Computed values

Compound & Symmetry & Theory & Highest longitudinal piezoelectric stress constant [C m⁻²] & Highest longitudinal piezoelectric charge constant [pC/N] & Largest shear component of the piezoelectric tensor dij [pC/N] & Hydrostatic piezoelectric coefficient dh [pC/N] & Largest transverse piezoelectric stress coefficient e31,f of a film clamped in plane [C m⁻²] \\
\hline
MgNi3B4O10 & P1 & r2SCAN+U & 0.15 & 0.9 & 2.1 & 0.2 & 0.18 \\